Calculated properties

Within r²SCAN, RbPt2B2 (C2/m) is found to have a least plasma energy over polarisations of 0.87 eV, a share of sunlight that a flat surface absorbs of 69 %, a plasmonic quality −ε1/ε2 at 633 nm of 0.00, a reflectance at 633 nm of 16 %, a transmittance of daylight through a film 10 nm thick of 83 % and a contrast of the reflectance between polarisations at 633 nm of 2 points.